{"compound": "MgHg2S3", "space_group": "Cm", "method": "PET-OMat-S (machine-learned potential)", "conventional cell volume (24 atoms) [Å³]": 614.1, "volume per atom [Å³]": 25.59}
{"compound": "Pb4CdS2Te3", "space_group": "Cm", "method": "PET-MAD-S 1.6 (machine-learned potential)", "conventional cell volume (20 atoms) [Å³]": 615.1}
{"compound": "rhombohedral As3 Cd2 K1 Mg2", "space_group": "R-3m, No. 166", "method": "PBEsol", "conventional cell volume (hexagonal axes) [Å³]": 602.9, "number of formula units Z": 3}
{"compound": "WRuAg2", "space_group": "Cmcm", "method": "PET-MAD-S 1.6 (machine-learned potential)", "conventional cell volume [Å³]": 259.1, "number of formula units Z": 4, "volume per atom [Å³]": 16.19}
{"compound": "hexagonal N2 Zn3", "space_group": "P6_3/mmc, No. 194", "method": "r2SCAN", "conventional cell volume (10 atoms) [Å³]": 116.4, "volume per atom [Å³]": 11.64}
{"compound": "orthorhombic B3 V2 Zn1", "space_group": "Cmcm, No. 63", "method": "PBEsol", "conventional cell volume (Z = 4) [Å³]": 218.9}
{"compound": "tetragonal ordered ZnSe0.25S0.25Te0.5", "space_group": "P-42m, No. 111", "method": "Stillinger-Weber (force field)", "conventional cell volume (8 atoms) [Å³]": 199.4}
{"compound": "ScAl5N6", "space_group": "R32", "method": "LDA", "conventional cell volume (hexagonal axes) [Å³]": 363.4, "number of formula units Z": 3}
{"compound": "monoclinic Ge4 Ta1 V1", "space_group": "C2/m, No. 12", "method": "HSE12s", "conventional cell volume [Å³]": 181.3, "number of atoms in the cell": 12}
{"compound": "trigonal S2 Se2 Ti1 W1", "space_group": "P3m1, No. 156", "method": "r2SCAN+D3(BJ)", "conventional cell volume [Å³]": 118.8, "number of formula units Z": 1, "volume per atom [Å³]": 19.80}
{"compound": "monoclinic Ge4 S2 Se1 Te1", "space_group": "Cm, No. 8", "method": "PBEsol", "conventional cell volume [Å³]": 348.3, "number of formula units Z": 2}
{"compound": "CrAu8", "space_group": "I4/mmm", "method": "r2SCAN", "conventional cell volume (18 atoms) [Å³]": 311.9}
{"compound": "monoclinic Ag2 Pt1 Ti1", "space_group": "P2_1/m, No. 11", "method": "PET-OMat-S (machine-learned potential)", "conventional cell volume [Å³]": 133.7, "number of formula units Z": 2}
{"compound": "monoclinic Hf1 S6 Ti2", "space_group": "C2/m, No. 12", "method": "r2SCAN", "conventional cell volume (18 atoms) [Å³]": 384.3}
{"compound": "8H-ZnS", "method": "Stillinger-Weber (force field)", "conventional cell volume (Z = 8) [Å³]": 316.0}
{"compound": "hexagonal Be", "space_group": "P6_3/mmc, No. 194", "method": "PBE", "conventional cell volume (2 atoms) [Å³]": 15.82}
{"compound": "monoclinic Ge1 Se3", "space_group": "P2_1/m, No. 11", "method": "rev-vdW-DF2", "conventional cell volume (Z = 2) [Å³]": 197.9}
{"compound": "Rh4Ni3PtGe4", "space_group": "P-43m", "method": "r2SCAN+SOC", "conventional cell volume [Å³]": 177.0, "number of atoms in the cell": 12, "volume per atom [Å³]": 14.75}
{"compound": "rutile-type CaCl2", "method": "r2SCAN+rVV10", "conventional cell volume [Å³]": 168.0, "number of atoms in the cell": 6}
{"compound": "Al8P5Bi3", "space_group": "Amm2", "method": "HSE06", "conventional cell volume [Å³]": 774.7, "number of formula units Z": 2, "volume per atom [Å³]": 24.21}
{"compound": "monoclinic O5 Sb1 Ta1", "space_group": "P2/m, No. 10", "method": "MACE-MPA-0 (machine-learned potential)", "conventional cell volume (Z = 2) [Å³]": 178.1, "volume per atom [Å³]": 12.72}
{"compound": "trigonal Mn1 O6 Si1 Te1", "space_group": "P312, No. 149", "method": "r2SCAN+U", "conventional cell volume [Å³]": 97.29, "number of atoms in the cell": 9}
{"compound": "trigonal ordered In0.5Al0.5N", "space_group": "P3m1, No. 156", "method": "MACE-MPA-0 (machine-learned potential)", "conventional cell volume (4 atoms) [Å³]": 52.61}
{"compound": "orthorhombic ordered Ba0.75Sr0.25NiO2", "space_group": "Imm2, No. 44", "method": "PET-OMat-S (machine-learned potential)", "conventional cell volume (32 atoms) [Å³]": 507.8, "volume per atom [Å³]": 15.87}
{"compound": "tetragonal Nb1 Pd2 Ti1", "space_group": "P4/mmm, No. 123", "method": "r2SCAN", "conventional cell volume (4 atoms) [Å³]": 63.00}
{"compound": "tetragonal Au1 Zr2", "space_group": "I4/mmm, No. 139", "method": "MACE-MPA-0 (machine-learned potential)", "conventional cell volume [Å³]": 126.6, "number of atoms in the cell": 6}
{"compound": "tetragonal CsO2", "space_group": "I4/mmm, No. 139", "method": "PBEsol", "conventional cell volume [Å³]": 133.5, "number of atoms in the cell": 6}
{"compound": "hexagonal Al1 Y1 Zn2", "space_group": "P6_3/mmc, No. 194", "method": "PBEsol", "conventional cell volume [Å³]": 146.9, "number of formula units Z": 2}
{"compound": "rhombohedral Al2 Ba1 O6 Sn1", "space_group": "R32, No. 155", "method": "MACE-MPA-0 (machine-learned potential)", "conventional cell volume (hexagonal axes, Z = 3) [Å³]": 348.8}
{"compound": "rhombohedral Cu3 Ga1 Sc4", "space_group": "R-3m, No. 166", "method": "r2SCAN", "conventional cell volume (hexagonal axes, 24 atoms) [Å³]": 417.8}
{"compound": "cubic Ir1 W3", "space_group": "Pm-3n, No. 223", "method": "PBE", "conventional cell volume [Å³]": 126.3, "number of atoms in the cell": 8, "volume per atom [Å³]": 15.79}
{"compound": "Mn2GaC", "space_group": "R3m", "method": "r2SCAN", "conventional cell volume (hexagonal axes, 12 atoms) [Å³]": 135.7}